Simulation summary

V₂MoAu (No. 123) / r2SCAN / energy above the convex hull 69 meV/atom / cohesive energy of the solid 4.67 eV/atom / DOS at E_F 0.50 per eV per atom / bare Sommerfeld coefficient 4.68 mJ/(mol K²) / density 10.91 g/cm³ / formation energy with SOC -0.092 eV/atom
Y₄AsPTe₂ (No. 10) / r²SCAN+rVV10 / energy above the convex hull 15 meV/atom / cohesive energy of the solid 5.42 eV/atom / DOS at E_F 0.38 per eV per atom / bare Sommerfeld coefficient 7.28 mJ/(mol K²) / density 5.68 g/cm³ / formation energy with SOC -1.794 eV/atom
MnFeRhAl (No. 115) / r2SCAN / energy above the convex hull 159 meV/atom / cohesive energy of the solid 4.66 eV/atom / DOS at E_F 0.47 per eV per atom / bare Sommerfeld coefficient 4.40 mJ/(mol K²) / density 7.57 g/cm³
Mg5Zn (Cm) / r2SCAN / energy above the convex hull 41 meV/atom / cohesive energy of the solid 1.67 eV/atom / DOS at E_F 0.33 per eV per atom / bare Sommerfeld coefficient 4.68 mJ/(mol K²) / density 2.48 g/cm³
Eu₂NiRhIn₄ (No. 38) / r2SCAN / energy above the convex hull 13 meV/atom / cohesive energy of the solid 3.57 eV/atom / DOS at E_F 0.72 per eV per atom / bare Sommerfeld coefficient 13.52 mJ/(mol K²) / density 8.54 g/cm³
Th₃Ga₂ (No. 127) / r2SCAN / energy above the convex hull 29 meV/atom / cohesive energy of the solid 5.16 eV/atom / DOS at E_F 1.01 per eV per atom / bare Sommerfeld coefficient 11.85 mJ/(mol K²) / density 10.2 g/cm³ / formation energy with SOC -0.471 eV/atom
BaLaCo₄P₄ (No. 123) / r2SCAN / energy above the convex hull 6 meV/atom / cohesive energy of the solid 4.77 eV/atom / DOS at E_F 0.46 per eV per atom / bare Sommerfeld coefficient 10.9 mJ/(mol K²) / density 6.23 g/cm³
C15 NpRu₂ / r2SCAN / energy above the convex hull 0.0 meV/atom / cohesive energy of the solid 5.87 eV/atom / DOS at E_F 0.96 per eV per atom / bare Sommerfeld coefficient 6.78 mJ/(mol K²) / density 13.78 g/cm³ / formation energy with SOC -0.229 eV/atom
Ni₃AlO₆ (No. 164) / r²SCAN+U / energy above the convex hull 82 meV/atom / DOS at E_F 0.19 per eV per atom / bare Sommerfeld coefficient 4.5 mJ/(mol K²) / density 5.02 g/cm³
LaScGa2 (Fm-3m) / r2SCAN / energy above the convex hull 126 meV/atom / cohesive energy of the solid 3.99 eV/atom / DOS at E_F 0.46 per eV per atom / bare Sommerfeld coefficient 4.36 mJ/(mol K²) / density 5.87 g/cm³
BaFe3Ge2 (P63/mmc) / r2SCAN / energy above the convex hull 105 meV/atom / cohesive energy of the solid 4.18 eV/atom / DOS at E_F 0.65 per eV per atom / bare Sommerfeld coefficient 9.24 mJ/(mol K²) / density 6.55 g/cm³
CeTiAsO₂ (No. 63) / r2SCAN / energy above the convex hull 0.0 meV/atom / cohesive energy of the solid 6.21 eV/atom / DOS at E_F 0.67 per eV per atom / bare Sommerfeld coefficient 7.85 mJ/(mol K²) / density 6.42 g/cm³
BaAg (Pm-3m) / r2SCAN / energy above the convex hull 39 meV/atom / cohesive energy of the solid 2.68 eV/atom / DOS at E_F 0.94 per eV per atom / bare Sommerfeld coefficient 4.44 mJ/(mol K²) / density 6.00 g/cm³; vs observed: BaAg (FeB type, Pnma): density = 5.68 g/cm³ (X-ray diffraction)
Pt₂AgGa₂ (No. 127) / r2SCAN / energy above the convex hull 54 meV/atom / cohesive energy of the solid 4.49 eV/atom / DOS at E_F 0.21 per eV per atom / bare Sommerfeld coefficient 2.45 mJ/(mol K²) / density 13.45 g/cm³ / formation energy with SOC -0.486 eV/atom
SrAu3Sc4O12 (Im-3) / r2SCAN / energy above the convex hull 63 meV/atom / cohesive energy of the solid 5.44 eV/atom / DOS at E_F 0.39 per eV per atom / bare Sommerfeld coefficient 18.2 mJ/(mol K²) / density 7.21 g/cm³ / formation energy with SOC -2.340 eV/atom
Nb₂IrSi₂ (No. 12) / r2SCAN / energy above the convex hull 88 meV/atom / cohesive energy of the solid 6.60 eV/atom / DOS at E_F 0.36 per eV per atom / bare Sommerfeld coefficient 4.30 mJ/(mol K²) / density 9.45 g/cm³ / formation energy with SOC -0.726 eV/atom
HfNi2B4 (Immm) / r2SCAN / energy above the convex hull 106 meV/atom / cohesive energy of the solid 6.27 eV/atom / DOS at E_F 0.40 per eV per atom / bare Sommerfeld coefficient 6.65 mJ/(mol K²) / density 9.03 g/cm³ / formation energy with SOC -0.494 eV/atom
SrLa5In4 (P4/mmm) / r2SCAN / energy above the convex hull 90 meV/atom / cohesive energy of the solid 3.58 eV/atom / DOS at E_F 0.48 per eV per atom / bare Sommerfeld coefficient 11.3 mJ/(mol K²) / density 5.94 g/cm³
Sc7NBr12 (R-3) / r²SCAN+rVV10 / energy above the convex hull 0.0 meV/atom / cohesive energy of the solid 4.44 eV/atom / DOS at E_F 0.15 per eV per atom / bare Sommerfeld coefficient 7.2 mJ/(mol K²) / density 4.40 g/cm³
EuMn2O3 (P-3m1) / r²SCAN+U / energy above the convex hull 100 meV/atom / DOS at E_F 0.22 per eV per atom / bare Sommerfeld coefficient 3.06 mJ/(mol K²) / density 6.86 g/cm³
Ca₃YB₂₄ (No. 65) / r2SCAN / energy above the convex hull 0.0 meV/atom / cohesive energy of the solid 6.16 eV/atom / DOS at E_F 0.05 per eV per atom / bare Sommerfeld coefficient 3.4 mJ/(mol K²) / density 2.78 g/cm³
CrFe4Co (P4/mmm) / r2SCAN / energy above the convex hull 114 meV/atom / cohesive energy of the solid 4.46 eV/atom / DOS at E_F 0.67 per eV per atom / bare Sommerfeld coefficient 9.54 mJ/(mol K²) / density 7.93 g/cm³
Cu₃Ga₇Se₁₂ (No. 8) / r2SCAN / energy above the convex hull 32 meV/atom / cohesive energy of the solid 3.41 eV/atom / DOS at E_F 0.018 per eV per atom / bare Sommerfeld coefficient 0.9 mJ/(mol K²) / density 5.23 g/cm³
La2NS (C2/m) / r2SCAN / energy above the convex hull 81 meV/atom / cohesive energy of the solid 5.82 eV/atom / DOS at E_F 0.35 per eV per atom / bare Sommerfeld coefficient 3.28 mJ/(mol K²) / density 6.03 g/cm³
Mg2NiCu (P4/mmm) / r2SCAN / energy above the convex hull 61 meV/atom / cohesive energy of the solid 3.06 eV/atom / DOS at E_F 0.37 per eV per atom / bare Sommerfeld coefficient 3.52 mJ/(mol K²) / density 4.91 g/cm³
Y2AgSb4 (P-4m2) / r²SCAN+rVV10 / energy above the convex hull 79 meV/atom / cohesive energy of the solid 4.03 eV/atom / DOS at E_F 0.40 per eV per atom / bare Sommerfeld coefficient 6.58 mJ/(mol K²) / density 6.97 g/cm³ / formation energy with SOC -0.738 eV/atom
Sr3YFe2O9 (P-3m1) / r²SCAN+U / energy above the convex hull 77 meV/atom / DOS at E_F 0.14 per eV per atom / bare Sommerfeld coefficient 4.8 mJ/(mol K²) / density 5.33 g/cm³
LaPtP (P63/mmc) / r2SCAN / energy above the convex hull 0.0 meV/atom / cohesive energy of the solid 5.89 eV/atom / DOS at E_F 0.28 per eV per atom / bare Sommerfeld coefficient 2.01 mJ/(mol K²) / density 9.52 g/cm³ / formation energy with SOC -1.537 eV/atom
KCdZnF₆ (No. 149) / r2SCAN / energy above the convex hull 78 meV/atom / cohesive energy of the solid 3.30 eV/atom / DOS at E_F 0.66 per eV per atom / bare Sommerfeld coefficient 13.95 mJ/(mol K²) / density 3.68 g/cm³
RbPtGe₂ (No. 63) / r2SCAN / energy above the convex hull 16 meV/atom / cohesive energy of the solid 3.92 eV/atom / DOS at E_F 0.37 per eV per atom / bare Sommerfeld coefficient 3.52 mJ/(mol K²) / density 7.10 g/cm³ / formation energy with SOC -0.361 eV/atom
Ba₃Pd₄Sn₂ (No. 12) / r2SCAN / energy above the convex hull 46 meV/atom / cohesive energy of the solid 3.95 eV/atom / DOS at E_F 0.62 per eV per atom / bare Sommerfeld coefficient 13.23 mJ/(mol K²) / density 7.26 g/cm³ / formation energy with SOC -0.720 eV/atom
Rh₄In₃Ga (No. 123) / r2SCAN / energy above the convex hull 6 meV/atom / cohesive energy of the solid 4.54 eV/atom / DOS at E_F 0.29 per eV per atom / bare Sommerfeld coefficient 5.44 mJ/(mol K²) / density 10.9 g/cm³